DFT results

| Compound | Symmetry | System | Functional | Remark | Result | lab value |
|---|---|---|---|---|---|---|
| wurtzite GaN | P6₃mc, No. 186 | defect pair of the N self-interstitial and P substituting for N | HSE06 hybrid DFT | P_N–N_i(+3) has rearranged away from the named sites | (3+/1+) thermodynamic transition level above the valence band edge 1.59 eV; (3+/1+) thermodynamic transition level below the conduction band edge 1.61 eV | - |
| cesium lithium lanthanum iodide Cs₂LiLaI₆ | P3̄m1, No. 164 | - | r2SCAN+rVV10 | - | E_f -1.70 eV atom⁻¹ | - |
| Cu₂InAlSe₂S₂ | C2, No. 5 | electrons | HSE06+SOC | - | thermopower at 900 K for a doping level of 1e+18 cm⁻³ -423 uV/K; thermopower at 900 K for a doping level of 1e+19 cm⁻³ -232 uV/K; thermopower at 900 K for a doping level of 1e+20 cm⁻³ -88 uV/K | - |
| intermetallic BaMgAu₄Zn₂ | R3̄m, No. 166 | - | r2SCAN meta-GGA | - | real part of the dielectric function at 633 nm -16; imaginary relative permittivity (2nk) at 633 nm 13 | - |
| Ga₄AsSb₃ | P4̄m2, No. 115 | lattice fixed to that of Al₄AsSb₃ | PBEsol+D3(BJ) | - | computed E_gap 0.00 eV | unstrained GaAs0.25Sb0.75 (alloy, F-43m): band gap 0.68 eV (polycrystal, 300 K, optical) |
| Ge₄Se₃Te | Pm, No. 6 | - | r2SCAN+rVV10 | - | a-axis length 4.588 Å; unit-cell edge length b 3.888 Å; unit cell dimension c 11.15 Å; crystal density 5.469 g/cm3; mean nearest-neighbour (NN) spacing 2.573 Å; interaxial angle β in the conventional cell 90.28 degrees | - |
| calcium lanthanum antimonide CaLa₄Sb₅ | Immm, No. 71 | - | r2SCAN+rVV10 | - | reflectance (λ = 450 nm) 35 %; reflectance (λ = 550 nm) 30 %; reflectance (λ = 633 nm) 30 %; reflectance (λ = 650 nm) 30 % | - |
| cadmium zinc telluride Cd₃ZnTe₄ | I4̄2m, No. 121 | - | r2SCAN+rVV10 | - | E above hull 4 meV/atom; cohesive energy 2.48 eV atom⁻¹; crystal density 5.77 g/cm3; formation energy E_f calculated with spin–orbit coupling (SOC) -0.509 eV atom⁻¹ | - |
| calcium iron oxide Ca₄Fe₉O₁₇ | P1, No. 1 | - | r2SCAN+U | - | C45 0.0 GPa; C46 0.4 GPa; C56 0.0 GPa | - |
| InGaPoSe2 | Cc | - | DFT-LDA | - | electron effective mass m* 0.12 m_e | - |
| lanthanum magnesium germanide La₄Mg₇Ge₆ | C2/m, No. 12 | (100) surface plane, top layer a half layer of Mg, then Mg and Mg | r2SCAN meta-GGA | - | E_vac − EF 3.15 eV | - |
| WMo3N2 | P-4m2 | - | r2SCAN+SOC | - | N(E) within ~0.4 eV of EF 0.585 states/eV per atom | - |
| niobium vanadium oxide NbV₂O₆ | Cc, No. 9 | - | r2SCAN+U | - | crystal density 4.52 g/cm3; ΔE vs. competing phases 32 meV/atom | - |
| Zn₂Ge₂As₃P | C2, No. 5 | Al substituting for Zn | HSE06 hybrid DFT | further charges may be stable | (1+/0) thermodynamic transition level above the valence band edge 1.35 eV; (1+/0) thermodynamic transition level below the conduction band edge 0.00 eV | - |
| intermetallic BaPtIn | P2₁3, No. 198 | - | r2SCAN meta-GGA | - | average volume per atom 31.3 A^3/atom | - |
| rubidium gold bromide RbAuBr₆ | P1̄, No. 2 | - | r2SCAN+rVV10 | - | ΔE(VB1–VB2) 0.06 eV | - |
| PtS | P42/mmc | -1.5% uniaxial strain along [100], other dimensions held | rev-vdW-DF2 | - | E_strain 2.612 meV/atom; longitudinal stress in uniaxial tension (+) or compression (−) -3.038 GPa | - |
| strontium rhodium silicide SrRh₂Si₂ | I4/mmm, No. 139 | - | r2SCAN meta-GGA | - | average Sr Bader charge 1.39 e; average Rh Bader charge -0.99 e; average Si Bader charge 0.29 e | - |
| langasite-type Ba₃Ga₂Ge₄O₁₄ | - | - | r2SCAN meta-GGA | - | E_f -2.32 eV atom⁻¹ | - |
| barium strontium magnesium antimonide BaSrMgSb₂ | Cmc2₁, No. 36 | - | r2SCAN+rVV10 | - | K/G 1.60; longitudinal sound velocity 3.64 km s⁻¹; transverse elastic wave velocity vt 2.13 km s⁻¹; Debye sound velocity vD 2.36 km s⁻¹; Debye temperature TD 214 K; κL,min 0.41 W/mK | - |
| intermetallic AgGaSn₂ | P4/mmm, No. 123 | - | PET-OMat-S (machine-learned potential) | - | E_f 0.03 eV atom⁻¹ | - |
| cobalt aluminum oxide Co₃Al₅O₁₂ | R3, No. 146 | - | r2SCAN meta-GGA | - | bulk elastic modulus 262 GPa | - |
| Ba2AuP | R-3m | - | r2SCAN+rVV10 shifted to the HSE06 gap | - | RI at 589 nm (polarization ⊥ c) 3.90; index of refraction along c at a wavelength of 589 nm 4.03 | - |
| AlF3 | Pm-3m | - | r2SCAN meta-GGA | without LO-TO splitting | highest phonon wavenumber at q = 0 (without LO–TO splitting) 665 cm-1 | - |